* tetragonal FePd₂Ti (space group P4/mmm): r2SCAN meta-GGA formation energy from the elements -0.43 eV/atom
* orthorhombic Ir₃Ni₂PdSc₆ (space group Cmmm): GGA-PBEsol formation energy from the elements -0.82 eV/atom